Simulation summary

[r2SCAN+rVV10] rhombohedral LiIn2Al3S8 [R3m]: elastic shear modulus = 34 GPa, modulus of elasticity = 88 GPa
[DFT (r2SCAN)] cubic FeCo7 [Fm-3m]: elastic shear modulus = 92 GPa, modulus of elasticity = 240 GPa
[r2SCAN+rVV10] tetragonal SrSnP [P4/nmm]: elastic shear modulus = 26.2 GPa, modulus of elasticity = 66.3 GPa, Poisson coefficient = 0.27, density = 4.65 g/cm³, B = 47.4 GPa, universal elastic anisotropy (A_U) = 2.1
[DFT (r2SCAN)] monoclinic RuIrSi2 [Cm]: elastic shear modulus = 116 GPa, modulus of elasticity = 303 GPa, Poisson coefficient = 0.31, density = 11.2 g/cm³, B = 258 GPa, universal elastic anisotropy (A_U) = 0.61
[DFT (r2SCAN)] BaPdGeSi2 [I4mm]: elastic shear modulus = 43.8 GPa, modulus of elasticity = 110 GPa, Poisson coefficient = 0.26, density = 5.99 g/cm³, B = 75.7 GPa, universal elastic anisotropy (A_U) = 0.13
[DFT (r2SCAN)] tetragonal Rh2Te [I4/mmm]: elastic shear modulus = 53 GPa, modulus of elasticity = 144 GPa
[DFT (r2SCAN)] tetragonal VPd4Pt4 [I4/mmm]: elastic shear modulus = 73.6 GPa, modulus of elasticity = 199 GPa, Poisson coefficient = 0.36, density = 15.7 g/cm³, B = 230 GPa, universal elastic anisotropy (A_U) = 0.71
[DFT (r2SCAN)] tetragonal Ta3Cr [P4/mmm]: elastic shear modulus = 59.5 GPa, modulus of elasticity = 163 GPa, Poisson coefficient = 0.37, density = 15 g/cm³, B = 201 GPa, universal elastic anisotropy (A_U) = 0.01
[r2SCAN+rVV10] triclinic C9H11FN2O3 [P-1]: elastic shear modulus = 6.7 GPa, modulus of elasticity = 17.4 GPa, Poisson coefficient = 0.30, density = 1.60 g/cm³, B = 12.8 GPa, universal elastic anisotropy (A_U) = 3.6
[r2SCAN+U] rhombohedral Fe11O16 [R-3m]: elastic shear modulus = 55 GPa, modulus of elasticity = 147 GPa
[DFT (r2SCAN)] orthorhombic SrDy2S4 [Pnma]: elastic shear modulus = 34.7 GPa, modulus of elasticity = 88.1 GPa, Poisson coefficient = 0.27, density = 5.23 g/cm³, B = 62.8 GPa, universal elastic anisotropy (A_U) = 0.24; vs lab value: density = 5.29 g/cm³ (CaFe2O4 type, X-ray density)
[r2SCAN+rVV10] C10H16Ag2I4N4 [P-1]: elastic shear modulus = 5.5 GPa, modulus of elasticity = 14.5 GPa, Poisson coefficient = 0.32, density = 3.20 g/cm³, B = 13.3 GPa, universal elastic anisotropy (A_U) = 2.0
[DFT (r2SCAN)] rhombohedral Zr3MoC4 [R-3m]: elastic shear modulus = 181 GPa, modulus of elasticity = 439 GPa
[DFT (r2SCAN)] CeAcSbO2 [I4mm]: elastic shear modulus = 29.9 GPa, modulus of elasticity = 76.4 GPa, Poisson coefficient = 0.28, density = 7.58 g/cm³, B = 55.2 GPa, universal elastic anisotropy (A_U) = 0.57
[DFT (r2SCAN)] orthorhombic CaPdIn4 [Cmcm]: elastic shear modulus = 27.1 GPa, modulus of elasticity = 70.9 GPa, Poisson coefficient = 0.31, density = 7.10 g/cm³, B = 60.9 GPa, universal elastic anisotropy (A_U) = 0.65
[DFT (r2SCAN)] monoclinic SrCaLuInTe4 [P2/m]: elastic shear modulus = 22 GPa, modulus of elasticity = 54 GPa